Computed values

With SevenNet-0 (machine-learned potential), we obtain for TiMoN2 (R-3m) a cell volume (hexagonal axes) of 115.2 Å³ and a number of formula units Z of 3.
Calculations on La3Sn (Pm-3m) with r²SCAN yield a cell volume (4 atoms) of 128.6 Å³ and a volume per atom of 32.15 Å³.
With r²SCAN, we obtain for ZrCuGe2 (P4/nmm) a cell volume of 131.8 Å³ and a number of formula units Z of 2.
Calculations on bismuth niobate (BiNbO4) (I4_1/a) with r²SCAN yield a cell volume (24 atoms) of 321.3 Å³ and a volume per atom of 13.39 Å³.